{"compound": "r-boron monosulfide(0001) slab", "system": "terminated by S over B, from the bulk band edges", "method": "HSE06", "surface electron affinity [eV]": 2.69}
{"compound": "Mn4NiIn5", "space_group": "P4/mmm", "method": "PBEsol", "volume [Å³/atom]": 16.1}
{"compound": "TaN (11-20) (P-62m) on a Ba3In2O6 (001) substrate", "method": "r2SCAN+rVV10", "shortest distance across [Å]": 1.86}
{"compound": "VZn6", "space_group": "Fm-3m", "method": "r2SCAN", "shear modulus [GPa]": 42.6, "Young's modulus [GPa]": 110, "Poisson ratio": 0.30, "density [g/cm³]": 6.76, "hydrostatic bulk modulus [GPa]": 90.8, "universal anisotropy index": 1.0}
{"compound": "V-Al compound VAl2", "space_group": "I4/mmm, no. 139", "method": "PBEsol", "remark": "not the ground state", "net moment [μB/atom]": 0.20}
{"compound": "magnesium zinc telluride Mg2ZnTe3", "space_group": "Cc, no. 9", "method": "HSE06", "calculated band gap [eV]": 2.92}
{"compound": "SnP2S6", "space_group": "R3, no. 146", "method": "r2SCAN and r2SCAN+rVV10", "remark": "signs depend on the cell's orientation", "ions' part of the Pockels coefficient (r33) [pm/V]": 0.42, "ions' part of the Pockels coefficient (r22) [pm/V]": 0.25, "ions' part of the Pockels coefficient (r11) [pm/V]": 0.01, "ions' part of the Pockels coefficient (r51) [pm/V]": 0.14, "ions' part of the Pockels coefficient (r13) [pm/V]": 0.01, "ions' part of the Pockels coefficient (r41) [pm/V]": 0.02}
{"compound": "Rb3TaTe2S2", "space_group": "Fmm2, no. 42", "method": "r2SCAN+rVV10", "field gradient Vzz (Ta) [×10²¹ V/m²]": -8.77, "field gradient's asymmetry (Ta)": 0.39, "quadrupole coupling size (Ta) [MHz]": 673, "highest NQR line (Ta) [MHz]": 142, "field gradient Vzz (Te) [×10²¹ V/m²]": -8.44, "field gradient's asymmetry (Te)": 0.86}
{"compound": "junction between SrGe0.75Sn0.25O3 and SrGe0.75Hf0.25O3, coherently strained to (001)-oriented SrGe0.75Hf0.25O3", "method": "a dielectric-dependent hybrid + spin-orbit coupling", "hole barrier from the first layer into the second [eV]": 0.0251, "calculated first layer's gap [eV]": 3.05, "calculated second layer's gap [eV]": 4.68}
{"compound": "Co-Pd-Pt compound CoPd3Pt3", "space_group": "R3m, no. 160", "system": "non-spin-polarized", "method": "BEEF-vdW", "calculated band gap [eV]": 0.00}
{"compound": "TiAl (001) on a Sr2In2O5 (100) substrate", "method": "r2SCAN+rVV10", "shortest distance across [Å]": 1.83}
{"compound": "V3Sb (100) on an AuSn4 (001) substrate", "method": "r2SCAN+rVV10", "work of separation [J/m²]": 2.45, "shortest distance across [Å]": 2.65, "contact potential [eV]": -0.841}
{"compound": "Hf4NbC4N", "space_group": "Imm2", "system": "dilute Cu solute", "method": "r2SCAN", "heat of solution of Cu [eV]": 2.89, "heat of solution of Cu at saturation [eV]": 2.89, "change of volume by one atom of Cu [Å³]": -0.8, "excess of the heat at saturation over that from the element [eV]": 0.00}
{"compound": "scandium zinc nitride Sc3ZnN", "space_group": "Cmmm, no. 65", "method": "r2SCAN", "colour CIELAB (L*)": 74, "colour CIELAB (a*)": -3, "colour CIELAB (b*)": 1, "colour CIELAB (C*)": 3}
{"compound": "stannite copper cadmium tin selenide", "space_group": "I-42m, no. 121", "system": "Cu-site As (AsCu), dopant: As, 25%", "measured": "undoped Cu2CdSnSe4 (tetragonal, I-42m): band gap 0.96 eV", "method": "HSE12s", "calculated widest gap near the Fermi level [eV]": 0.634, "calculated gap between filled and empty levels [eV]": 0.634}
{"compound": "lutetium nickel phosphide LuNi4P2", "space_group": "P42/mnm, no. 136", "method": "r2SCAN", "permittivity at 633 nm (ε1)": -3.7, "permittivity at 633 nm (ε2)": 14}
{"compound": "C17H11ClO2", "space_group": "P21", "method": "r2SCAN+rVV10 shifted to the HSE06 gap", "onset of direct absorption at 1 per μm [eV]": 3.18, "calculated onset above band gap [eV]": 0.07, "onset of direct absorption at 10 per μm [eV]": 3.63, "direct absorption at 589 nm [per μm]": 0.00, "efficiency of an ideal solar cell 0.5 μm thick by direct absorption [%]": 2.5}
{"compound": "strontium zinc oxide Sr3ZnO4", "space_group": "Amm2, no. 38", "method": "r2SCAN", "remark": "doubtful: two programs disagree under PBEsol", "energy of formation [eV/atom]": -2.44}
{"compound": "barium aluminum antimonide Ba3AlSb3", "space_group": "Cmce, no. 64", "method": "r2SCAN+rVV10", "mean electron mass [m_e]": 0.61}
{"compound": "U-Nb compound U2Nb", "space_group": "P6/mmm, no. 191", "method": "PBEsol", "energy of formation [eV/atom]": 0.02}
{"compound": "Pt-Cu-Al compound Pt4CuAl3", "space_group": "I4/mmm, no. 139", "method": "r2SCAN", "states at Fermi level with spin-orbit coupling [per eV per atom]": 0.20, "cohesive energy with spin-orbit coupling [eV/atom]": 5.28}
{"compound": "rutile chromium dioxide(100) slab", "system": "11.0 Å thin film", "method": "MS2", "density of states within about 0.2 eV of the Fermi level [states/eV per atom]": 0.239, "spin polarisation near the Fermi level [%]": 100, "largest spin moment on one atom [μB]": 2.168}
{"compound": "pyrochlore Tl2Mn2O7", "method": "r2SCAN+U", "shear modulus [GPa]": 89.3, "Young's modulus [GPa]": 233, "Poisson ratio": 0.30, "density [g/cm³]": 8.58, "hydrostatic bulk modulus [GPa]": 196, "universal anisotropy index": 0.03}
{"compound": "cobalt manganese vanadium oxide CoMn2VO6", "space_group": "R3, no. 146", "method": "PBEsol", "remark": "doubtful", "bulk modulus [GPa]": 172}
{"compound": "zincblende iron mononitride", "system": "double counting: fixed, bands: r2scan, kelvin: 600", "method": "r2SCAN+DMFT at 600 K with a fixed double counting, paramagnetic", "paramagnet's gap by DMFT [eV]": 0.0, "mass enhancement by DMFT": 1.26, "electronic heat capacity coefficient γ by DMFT, per formula unit [mJ/(mol K²)]": 3.2, "paramagnet's largest lasting local moment along one axis by DMFT [μB]": 0.13, "largest instantaneous local moment along one axis by DMFT [μB]": 1.66}
{"compound": "MnNpO4(OH)2", "space_group": "P-1", "method": "r2SCAN", "hole mass (at 8° from [1−11]) [m_e]": 0.35, "hole mass (at 18° from [11−1]) [m_e]": 1.7, "hole mass (at 21° from [1−1−1]) [m_e]": 5.9}
{"compound": "Ag3MoO3F3", "space_group": "R3, no. 146", "system": "conduction electrons", "method": "r2SCAN + spin-orbit coupling", "Seebeck coefficient at 900 K (doping 1e+18 per cm³) [μV/K]": -708, "Seebeck coefficient at 900 K (doping 1e+19 per cm³) [μV/K]": -510, "Seebeck coefficient at 900 K (doping 1e+20 per cm³) [μV/K]": -312, "Seebeck coefficient at 900 K (doping 1e+21 per cm³) [μV/K]": -118}
{"compound": "selenium replacing germanium or silicon at the interface of NiSi0.5Ge0.5(010) on Si0.5Ge0.5(001)", "system": "1.62×10¹⁴ atoms/cm²", "method": "HSE06", "remark": "a nearly equal site gives another shift; an idealized interface; the same calculation in r2SCAN failed its lab check", "segregation energy (from the interior of Si0.5Ge0.5) [eV]": -1.38, "segregation energy (from the interior of NiSi0.5Ge0.5) [eV]": -0.66, "partition energy (inside NiSi0.5Ge0.5 less inside Si0.5Ge0.5) [eV]": -0.72, "shift of the electron barrier (doped less clean) [eV]": -0.05}
{"compound": "Ce4N2Te2S", "space_group": "C2/m, no. 12", "method": "r2SCAN", "states at Fermi level with spin-orbit coupling [per eV per atom]": 0.79}
{"compound": "calcium bismuth sulfide CaBi2S4", "space_group": "R-3m, no. 166", "method": "r2SCAN+rVV10", "bulk over shear modulus": 1.64, "longitudinal sound speed [km/s]": 3.58, "transverse sound speed [km/s]": 2.08, "mean sound speed [km/s]": 2.31, "Debye temperature [K]": 234, "minimum lattice thermal conductivity [W/(m K)]": 0.50}
{"compound": "MoFeRhPt", "space_group": "I-4m2", "method": "r2SCAN", "site moments (Mo) [μB]": -0.57, "site moments (Fe) [μB]": 3.06, "site moments (Rh) [μB]": 0.14, "site moments (Pt) [μB]": 0.06}
{"compound": "ZnGaAlO4", "space_group": "Imma", "system": "F on O's site, site 8h at 0 0.03 0.24", "method": "HSE06", "transition level above valence band (+1/0) [eV]": 5.05, "transition level below conduction band (+1/0) [eV]": 0.05}